Computed values

Calculations on W₇Ru (Im3̄m) with DFT (PBE) yield a cell volume V (16 atoms) of 253.9 Å³.
With DFT (PBEsol), we obtain for Sn₂NbBa₃O₉ (P3̄m1) a volume of the conventional unit cell of 217.2 Å³ and a number of atoms in the cell of 15.
Calculations on bismuth(III) sulfide (R3̄m) with PET-OMAD-S (machine-learned potential) yield a conventional cell volume (hexagonal axes) of 352.6 Å³, a number of formula units Z of 3 and a volume per atom of 23.51 Å³.
With DFT (PBEsol), we obtain for Gd₂SbO₂ (I4/mmm) a volume of the unit cell (10 atoms) of 196.1 Å³ and a volume per atom of 19.61 Å³.
Calculations on Ti₂Mn₂F₁₅ (C2) with r2SCAN+U+rVV10 yield a unit cell volume (Z = 4) of 912.8 Å³.
Calculations on zinc(II) selenide (R3m) with Stillinger-Weber (force field) yield a cell volume (hexagonal axes) of 546.6 Å³, a number of formula units Z of 12 and a volume per atom of 22.77 Å³.
Calculations on ordered Na₀.₅Li₀.₅Mn₂S₄ (F4̄3m) with MACE-MPA-0 (machine-learned potential) yield a unit-cell volume (56 atoms) of 1028 Å³ and a volume per atom of 18.36 Å³.
With r2SCAN meta-GGA, we obtain for CuIrCa (Imma) a volume of the unit cell of 204.8 Å³ and a number of formula units Z of 4.
With HSEsol+SOC, we obtain for Ga₂CaSi₂ (P3̄m1) a conventional cell volume (Z = 1) of 102.6 Å³ and a volume per atom of 20.51 Å³.
With DFT (PBE), we obtain for Si5Ge4Sn (R3m) a volume of the conventional unit cell (hexagonal axes, 30 atoms) of 692.0 Å³.
Calculations on Al₂CS (I4̄2d) with HSE06 hybrid DFT yield a unit cell volume (16 atoms) of 242.7 Å³.
Calculations on ordered Cd₀.₅Zn₀.₅S₀.₆₂₅Se₀.₃₇₅ (P3m1) with r2SCAN meta-GGA yield a volume of the unit cell (16 atoms) of 377.2 Å³.
Calculations on AcTeF (P4/nmm) with r2SCAN+rVV10 yield a unit-cell volume of 153.2 Å³, a number of formula units Z of 2 and a volume per atom of 25.53 Å³.
Calculations on ZrTmLiSe₄ (P4₁22) with r2SCAN meta-GGA yield a unit cell volume (28 atoms) of 721.3 Å³.
With PET-OMat-S (machine-learned potential), we obtain for La₃SbAs₂ (Immm) a unit-cell volume (Z = 2) of 377.7 Å³.
Calculations on aluminum oxide (R3m) with DFT (PBE) yield a unit-cell volume (hexagonal axes) of 140.3 Å³ and a number of formula units Z of 3.
Calculations on Cd₃HgS₄ (P4̄3m) with r2SCAN+rVV10 yield a conventional cell volume of 201.2 Å³ and a number of formula units Z of 1.
With DFT (PBEsol), we obtain for Sn₂Al₃RhLa₃ (P6̄2m) a volume of the conventional unit cell (Z = 1) of 214.9 Å³ and a volume per atom of 23.88 Å³.
With DFT (PBEsol), we obtain for Cd₂Au₃ (C2/m) a cell volume V (10 atoms) of 179.2 Å³.
Calculations on ordered GaSe₀.₅S₀.₅ (P6₃mc) with r2SCAN+rVV10 yield a unit cell volume (8 atoms) of 184.6 Å³.
With r2SCAN meta-GGA, we obtain for BiCa₄Sb₃ (P3m1) a unit-cell volume of 262.2 Å³, a number of formula units Z of 1 and a volume per atom of 32.77 Å³.
Calculations on TaMg₂ON₂ (P6₃/mmc) with r2SCAN meta-GGA yield a unit-cell volume of 120.1 Å³, a number of formula units Z of 2 and a volume per atom of 10.01 Å³.
Calculations on SnHgAgLiS₃Te (Cm) with PET-OMat-S (machine-learned potential) yield a volume of the conventional unit cell of 860.0 Å³ and a number of formula units Z of 4.
With r2SCAN+rVV10, we obtain for 1T-silicon ditelluride (P3̄m1) a unit cell volume of 83.73 Å³ and a number of formula units Z of 1.
Calculations on TlCaSbCl₆ (P312) with r2SCAN meta-GGA yield a cell volume of 294.1 Å³ and a number of atoms in the cell of 9.
With r2SCAN meta-GGA, we obtain for HfMnN₂ (I4₁/amd) a cell volume of 180.6 Å³ and a number of atoms in the cell of 16.
Calculations on TeSe₂ (C2) with HSE06+D3(BJ) yield a cell volume of 160.4 Å³ and a number of formula units Z of 2.
Calculations on CdNa₃OF₃ (P4/mmm) with r2SCAN meta-GGA yield a conventional cell volume (8 atoms) of 98.72 Å³.
Calculations on NbRb₅S₄F₂ (Amm2) with r2SCAN+rVV10 yield a unit-cell volume of 753.6 Å³ and a number of atoms in the cell of 24.
With DFT (PBEsol), we obtain for Mo₂V₃ (R3̄m) a unit cell volume (hexagonal axes, Z = 3) of 207.3 Å³ and a volume per atom of 13.82 Å³.
Calculations on SbSeO (I4/mmm) with LAK yield a volume of the unit cell of 240.7 Å³ and a number of atoms in the cell of 12.
With r2SCAN meta-GGA, we obtain for Be₂Os₂V₃ (Cmm2) a conventional cell volume (Z = 2) of 171.2 Å³.